DFT results

## Cd2Zn2S3Te in R3m, no. 160
SevenNet-l3i5 (machine-learned potential) results
lowest ω_opt(Γ) (< 0 if imaginary): 25.97 1/cm

## CaYPd4In2 in P-6m2, no. 187, Sc_Ca, substituted fraction x = 1/4
PET-MAD-S 1.6 (machine-learned potential) results
substitution energy: -0.13 eV

## ZrRhNiIn in F-43m, no. 216
DFT (PBEsol) results
heat of formation: -0.56 eV per atom

## Co2P in I4/mmm
hybrid DFT (HSE06) results
calculated electronic band gap: 0.00 eV

## BaCaMgSbP in Cmc2_1, no. 36
r2SCAN + spin-orbit coupling results
remark: The undoped crystal's own electrons and holes change the coefficient by 10 μV/K or more up to 10¹⁸ per cm³ at 900 K, and the second set's often at heavier doping and lower temperature too. Those values hang on the gap, and on giving electrons and holes the same relaxation time. r2SCAN usually makes a gap too narrow. HSE06 gives these bands a gap of 1.19 eV
intrinsic σ/τ along the a axis at 600 K: 0.00087 ×10¹⁸ per Ω m s
intrinsic σ/τ along the a axis at 900 K: 0.036 ×10¹⁸ per Ω m s
b-axis electrical conductivity per relaxation time σ/τ of the undoped material at 600 K: 0.00013 ×10¹⁸ per Ω m s
b-axis electrical conductivity per relaxation time σ/τ of the undoped material at 900 K: 0.0050 ×10¹⁸ per Ω m s
conductivity-to-relaxation-time ratio (undoped, c direction, 600 K): 0.00026 ×10¹⁸ per Ω m s
conductivity-to-relaxation-time ratio (undoped, c direction, 900 K): 0.011 ×10¹⁸ per Ω m s

## NiPdCu2 in P4/mmm, no. 123
DFT (r2SCAN) results
principal EFG component V_zz at the Ni site: -7.11 ×10²¹ V/m²
Ni-site field-gradient asymmetry parameter: 0.02
modulus of the nickel nuclear quadrupole coupling e²Qq/h: 27.8 MHz
highest NQR transition frequency for Ni: 13.9 MHz
principal EFG component V_zz at the Pd site: -3.05 ×10²¹ V/m²
Pd-site field-gradient asymmetry parameter: 0.20

## Zr2O in P-31m, no. 162
DFT (r2SCAN) results
principal EFG component V_zz at the Zr site: 2.29 ×10²¹ V/m²
Zr-site field-gradient asymmetry parameter: 0.20
modulus of the zirconium nuclear quadrupole coupling e²Qq/h: 9.74 MHz
highest NQR transition frequency for Zr: 2.90 MHz

## YAgTe2 in P3m1, no. 156, temperature: 900, bands: hse06, carriers: holes, doping: 19
r2SCAN's bands fitted to HSE06's (with spin-orbit coupling) results
E_g used (HSE06+SOC): 1.49 eV

## Pb6SSe4Te in P3m1, +1.2% biaxial strain in the (0001) plane
LAK results
calculated lowest direct bandgap: 0.989 eV

## Zr3Cd3Cu2 in P-62m, no. 189
HSEsol results
calculated electronic band gap: 0.00 eV

## carbon dioxide in R-3m, no. 166, under 1.5 GPa pressure
HSE06+BSE results
lowest direct exciton binding energy: 5.025 eV
optical gap (lowest bright exciton): 8.023 eV
E_onset (α = 10 μm⁻¹): 7.817 eV
reflectance (589 nm): 4.845 %
refractive index n (λ = 589 nm): 1.565
observed: CO2 (solid, Pa-3) at ambient pressure: refractive index = 1.41 (at 589 nm)

## NaCaAlF6·H2O in P21/c
DFT (r2SCAN) results
elastic modulus c44: 32.2 GPa
elastic modulus c55: 33.6 GPa
elastic modulus c66: 46.5 GPa
elastic modulus c15: -6.0 GPa
elastic modulus c25: -1.1 GPa
elastic modulus c35: -7.9 GPa

## CsYbSe2 in P6_3/mmc, no. 194
r2SCAN+rVV10 results
ε_2^inter(0.5 eV): 2.2
ε_2^inter(0.75 eV): 4.7
ε_2^inter(1 eV): 2.0
ε_2^inter(1.25 eV): 0.85
ε_2^inter(1.5 eV): 2.5
ε_2^inter(2 eV): 0.51

## RhGeS in P21
DFT (r2SCAN) results
band gap pressure coefficient: 5.0 meV/GPa
calculated bandgap volume deformation potential α_V: -0.70 eV
calculated direct-gap volume deformation potential a_V: -0.78 eV
bulk modulus: 142 GPa

## CuAuIn2S4 in Fmm2, no. 42
DFT (r2SCAN) results
index of refraction for a-polarized light: 2.855
refractive index for polarisation parallel to the b-axis: 2.594
n_c: 2.804

## C10H10N2O8S2Zn in P-1
r2SCAN+rVV10 results
elastic modulus c45: 0.0 GPa
elastic modulus c46: 1.5 GPa
elastic modulus c56: 0.8 GPa

## cubic LiBr(100)/β-ZrMo2O8(001) heterostructure
r2SCAN+rVV10 with HSE06 band edges results
VBO (LiBr relative to ZrMo2O8): 1.64 eV
CBO (LiBr relative to ZrMo2O8): 3.45 eV

## Y2IrZnC in P4/mmm, no. 123
DFT (r2SCAN) results
mean atoms-in-molecules (AIM) charge on Y: 1.71 e
mean atoms-in-molecules (AIM) charge on Ir: -0.95 e
mean atoms-in-molecules (AIM) charge on Zn: -1.03 e
mean atoms-in-molecules (AIM) charge on C: -1.44 e

## C13H8Br3NO in P-1, no. 2
r2SCAN+rVV10 results
calculated direct band gap: 2.27 eV

## PbCu4(AsO4)3 in P-1, no. 2
DFT (r2SCAN) results
elastic modulus c44: 36.1 GPa
elastic modulus c55: 38.9 GPa
elastic modulus c66: 33.0 GPa
elastic modulus c14: 1.1 GPa
elastic modulus c15: -12.0 GPa
elastic modulus c16: 11.0 GPa

## CoNi4 in Immm, no. 71
DFT (r2SCAN) results
lowest ω_opt(Γ) (< 0 if imaginary): 116.5 1/cm

## Y3Rh8Zn in R3m, no. 160
DFT (r2SCAN) results
bare intraband plasma frequency ħω_p: 3.42 eV
minimum unscreened plasma energy over polarizations: 3.17 eV
lowest volume plasmon energy E_p: 10.22 eV
−ε_1/ε_2 at 633 nm: 0.40
solar absorptivity of the opaque material: 33 %
fraction of daylight transmitted by a 10-nm-thick film: 18 %

## (10-11)-oriented Hf8C4N surface in R-3m, no. 166, terminated by 4 Hf over C2N and, on the other side, terminated by 2 C over 4 Hf
DFT (r2SCAN) results
average surface energy: 3.24 J m⁻²
average of the principal surface stresses (mean of both faces, tension positive): 0.3 N/m

## Mg3GeTe4 in I-42m, no. 121
r2SCAN+rVV10 and r2SCAN results
Raman shift Δν̃ of the most intense peak: 58 1/cm
percent of the area under the Raman spectrum due to the strongest band: 37
scattering efficiency per unit path length and solid angle of the strongest Raman peak: 1500 ×10⁻⁹ per cm per sr
Raman scattering efficiency integrated over the whole spectrum: 4100 ×10⁻⁹ per cm per sr
average electronic permittivity ε_el: 6.54